Calculated properties

ZnAlPSe in R3m by r²SCAN+rVV10 -> cell volume (hexagonal axes) 255.6 Å³, number of atoms in the cell 12
tetragonal La2SbO2 in No. 139 by DFT-PBEsol -> volume of the unit cell 222.3 Å³, number of atoms in the cell 10
TiTaNi6 in Pmm2 by DFT-r2SCAN -> unit cell volume (8 atoms) 93.84 Å³, volume per atom 11.73 Å³
triclinic C6H6N2O2Te in No. 2 by r²SCAN+D3(BJ) -> unit cell volume (Z = 2) 387.5 Å³, volume per atom 11.40 Å³
cubic CsCaBr3 by r²SCAN+D3(BJ) -> volume of the unit cell (Z = 1) 182.8 Å³
Cd2MgS2Te in Imm2 by DFT-PBEsol -> unit cell volume 324.4 Å³, number of atoms in the cell 12
tetragonal GdRh2Si2 in No. 139 by r²SCAN+rVV10 -> unit-cell volume (10 atoms) 163.0 Å³
trigonal KClO3 in No. 156 by DFT-r2SCAN -> cell volume 251.5 Å³, number of formula units Z 3, volume per atom 16.77 Å³
monoclinic ScPtGe3As9 in No. 6 by r²SCAN+rVV10 -> unit cell volume (14 atoms) 316.4 Å³
tetragonal Nb5Si3 in No. 140 by AM05 -> conventional cell volume 504.3 Å³, number of atoms in the cell 32
hexagonal VRuP in No. 189 by DFT-r2SCAN -> cell volume V 119.0 Å³, number of formula units Z 3
hexagonal Ta8Si3B12 in No. 189 by DFT-r2SCAN -> unit-cell volume (Z = 1) 255.3 Å³
tetragonal BaS2 in No. 140 by rMS-RPBEl -> unit-cell volume 345.1 Å³, number of formula units Z 4
InPSnS in R3m by PET-OMat-S (machine-learned potential) -> volume of the unit cell (hexagonal axes, Z = 3) 326.2 Å³, volume per atom 27.19 Å³
4H-ZnSe by DFT-r2SCAN -> unit cell volume 181.8 Å³, number of formula units Z 4
orthorhombic TiVGe2Si2 in No. 22 by PET-OMat-S (machine-learned potential) -> volume of the conventional unit cell 347.1 Å³, number of atoms in the cell 24